Computed values

Ag₂F(10-10) on a Cu₃TaS₄(110) substrate was studied in r²SCAN+rVV10 (remark: this method failed a lab check: work of separation), where its separation work equals 1.08 J m-2.
Ca₂MgWN₄ (space group Pmn2₁) was studied in r²SCAN + spin-orbit coupling, where its spin-splitting energy ΔE (VB) equals 0.00 meV and its CB spin splitting equals 23 meV.
Within r²SCAN+rVV10 and HSE06, ZnMnTeSe (space group R3m) is found to have a frequency of the strongest IR mode of 214 1/cm, an intensity of the strongest infrared line of 237 km/mol, an IR intensity summed over all modes of 608 km/mol and a maximum polar-mode LO frequency ω_LO of 241 1/cm.
Within r²SCAN+rVV10, amorphous Ge39As22Te39 (remark: a learned potential made the glass; this method failed its lab check; its conductivities tend to be low) is found to have an Allen–Feldman thermal conductivity κ_AF at 300 K of 0.161 W/(m·K) and a thermal diffusivity α at 300 K of 0.119 mm²/s.
La₃AgGa₃Ge₂ (space group P-62m) was studied in DFT (r2SCAN), where its size of the Ge NMR quadrupolar coupling C_Q equals 71.1 MHz and its highest-frequency Ge NQR line equals 11.8 MHz.
Within DFT (PBEsol), Pt₄Ag₂InGa (space group P4/mmm) (2:2 superlattice) is found to have a D(E) averaged from about 0.4 eV below to about 0.4 eV above E_F of 0.283 states/eV per atom.
Ta₂NiAu (space group P4mm) was studied in DFT (r2SCAN), where its nearest-neighbour bond length d(Ta–Ni) equals 2.61 angstrom and its nearest-neighbour bond length d(Ta–Au) equals 2.73 angstrom.
Cu₂SiO₃ (space group Imm2) was studied in DFT (r2SCAN), where its electron effective mass m* equals 0.62 mₑ.